DFT (PBEsol) predicts that PtPd2Cu9 (space group P4/mmm) has a unit cell volume (Z = 1) of 148.2 Å³.

SevenNet-l3i5+D3(BJ) (machine-learned potential) gives corundum-type gallium(III) oxide a unit cell volume (hexagonal axes, Z = 6) of 296.9 Å³.

r2SCAN+SOC gives Y3Rh2In (space group P4/mmm) a unit cell volume of 133.0 Å³ and a number of formula units Z of 1.

DFT (r2SCAN) gives rocksalt rubidium hydride a unit cell volume of 216.8 Å³, a number of formula units Z of 4 and a volume per atom of 27.10 Å³.

DFT (PBEsol) predicts that orthorhombic cobalt nickel silicide Co<sub>2</sub>NiSi<sub>6</sub> (space group Immm) has a unit cell volume (Z = 2) of 226.6 Å³.

DFT (r2SCAN) gives ZrTiO4 (space group Pca21) a unit cell volume of 261.8 Å³, a number of atoms in the cell of 24 and a volume per atom of 10.91 Å³.

DFT (r2SCAN) gives orthorhombic nickel scandium sulfide NiSc<sub>6</sub>S<sub>4</sub> (space group Cmcm) a unit cell volume of 807.0 Å³ and a number of formula units Z of 4.

PET-MAD-S 1.6 (machine-learned potential) gives rhombohedral intermetallic CuIn (space group R-3m) a unit cell volume (hexagonal axes) of 105.4 Å³ and a number of formula units Z of 3.

HISS gives tetragonal intermetallic TiPt<sub>6</sub>Pd (space group P4/mmm) a unit cell volume (Z = 1) of 118.5 Å³.

SevenNet-l3i5 (machine-learned potential) predicts that NbAlCo (space group P63/mmc) has a unit cell volume (Z = 2) of 87.43 Å³.

DFT (PBEsol) predicts that Ge5SiN8 (space group I-4) has a unit cell volume of 311.6 Å³, a number of formula units Z of 2 and a volume per atom of 11.13 Å³.

DFT (PBE) gives TiNiGe half-Heusler a unit cell volume (12 atoms) of 182.0 Å³.

DFT (PBEsol) gives HfZr2NbO8 (space group Cm) a unit cell volume of 331.0 Å³ and a number of atoms in the cell of 24.

r2SCAN+D3 gives orthorhombic lanthanum orthoferrite (space group Pnma) a unit cell volume (Z = 4) of 240.8 Å³.

DFT (PBEsol) predicts that orthorhombic intermetallic Hf<sub>4</sub>TiW (space group Amm2) has a unit cell volume of 236.5 Å³ and a number of atoms in the cell of 12.

hybrid DFT (HSE06) predicts that rhombohedral intermetallic Al<sub>6</sub>Pb<sub>5</sub> (space group R-3c) has a unit cell volume (hexagonal axes) of 1766 Å³ and a number of atoms in the cell of 66.

r2SCAN+rVV10 predicts that rhombohedral potassium niobium oxide has a unit cell volume (hexagonal axes) of 193.0 Å³ and a number of atoms in the cell of 15.

HSE06+D3 gives orthorhombic KAuCO<sub>3</sub> (space group Cmmm) a unit cell volume of 351.8 Å³ and a number of atoms in the cell of 24.

SevenNet-l3i5 (machine-learned potential) gives Ca2ScNbO6 (space group I4/m) a unit cell volume of 255.3 Å³ and a number of formula units Z of 2.

SevenNet-l3i5 (machine-learned potential) predicts that orthorhombic sodium indium tin oxide NaInSnO<sub>4</sub> (space group Pmc2<sub>1</sub>) has a unit cell volume of 183.9 Å³ and a number of formula units Z of 2.

DFT (PBEsol) gives trigonal intermetallic MnCo<sub>2</sub>Fe<sub>3</sub> (space group P-3m1) a unit cell volume of 65.55 Å³ and a number of formula units Z of 1.

DFT (r2SCAN) predicts that trigonal Ga<sub>2</sub>BSbAs<sub>2</sub> (space group P3m1) has a unit cell volume of 127.4 Å³, a number of atoms in the cell of 6 and a volume per atom of 21.24 Å³.

PET-OMat-S (machine-learned potential) gives monoclinic ytterbium ruthenium oxide YbRu<sub>2</sub>O<sub>4</sub> (space group P2/m) a unit cell volume (Z = 2) of 178.0 Å³.

DFT (r2SCAN) gives orthorhombic Mg<sub>2</sub>HgS<sub>2</sub>Te (space group Cmc2<sub>1</sub>) a unit cell volume (24 atoms) of 640.2 Å³.

rigid-ion Morse (force field) predicts that tetragonal BaSrZrSnO<sub>6</sub> (space group P4/nmm) has a unit cell volume of 283.0 Å³ and a number of formula units Z of 2.

DFT (r2SCAN) gives rhombohedral intermetallic NaBaAgZn (space group R3m) a unit cell volume (hexagonal axes, Z = 3) of 364.7 Å³.

r2SCAN+U gives FeF3 (space group I4/mcm) a unit cell volume of 221.9 Å³ and a number of formula units Z of 4.

r2SCAN+SOC gives tetragonal silver mercury gallium sulfide AgHg<sub>2</sub>GaS<sub>4</sub> (space group I-42m) a unit cell volume of 377.3 Å³, a number of formula units Z of 2 and a volume per atom of 23.58 Å³.

HISS+SOC predicts that Pb2SeTe (space group P-6m2) has a unit cell volume of 467.4 Å³ and a number of atoms in the cell of 12.

DFT (r2SCAN) gives cubic lithium cadmium antimonide Li<sub>2</sub>CdSb (space group F-43m) a unit cell volume of 343.2 Å³ and a number of atoms in the cell of 16.

DFT (PBEsol) gives SrPb3TiVO8 (space group Amm2) a unit cell volume of 377.3 Å³, a number of formula units Z of 2 and a volume per atom of 13.47 Å³.

DFT (r2SCAN) gives monoclinic tantalum cobalt boride TaCo<sub>2</sub>B<sub>2</sub> (space group P2<sub>1</sub>/m) a unit cell volume of 95.80 Å³ and a number of formula units Z of 2.